Calculated properties

When Ca$_{4}$ZnCu$_{5}$Sn$_{2}$ in #38 is calculated with DFT (PBEsol), the unit-cell volume (Z = 2) is 452.6 Å³ and the volume per atom is 18.86 Å³.